DFT results

compound, symmetry, theory, remark, result
Ba2BiTaO6, R-3, MACE-MPA-0 (machine-learned potential), -, "unit cell volume (hexagonal axes, 30 atoms) 489.8 Å³; volume per atom 16.33 Å³"
Ca2YZn3, "P4/mmm, #123", optB88-vdW, -, unit cell volume 141.6 Å³; number of formula units Z 1; volume per atom 23.60 Å³
NiWF6, "R-3, #148", GGA-PBE, doubtful, unit cell volume (hexagonal axes) 332.7 Å³; number of atoms in the cell 24; volume per atom 13.86 Å³
Sc4As3Se, "P-3m1, #164", r²SCAN, -, unit cell volume 166.4 Å³; number of formula units Z 1